When NbVN (P4/nmm) is calculated with r2SCAN meta-GGA, the bulk modulus B is 278 GPa.

When BiSn4PTe4 (Pnma) is calculated with r2SCAN meta-GGA, the bulk modulus B is 21 GPa.

When Ru3RhAl4 (Pmmm) is calculated with DFT (PBEsol), the bulk modulus B is 218 GPa.

We ran r2SCAN meta-GGA on parsonsite (Pb2UO2(PO4)2) and found that its bulk modulus B is 45 GPa.

We ran r2SCAN meta-GGA on AgCu2SbS4 (I-42m) and found that its bulk modulus B is 69 GPa.

We ran r2SCAN meta-GGA on Fe2Co3Si (Cmmm) and found that its bulk modulus B is 209 GPa.

We ran r2SCAN meta-GGA on PbZn31S32 (P-43m) and found that its bulk modulus B is 76 GPa.

We ran DFT (PBEsol) on Ca2CuIn (P4/mmm) and found that its bulk modulus B is 40 GPa.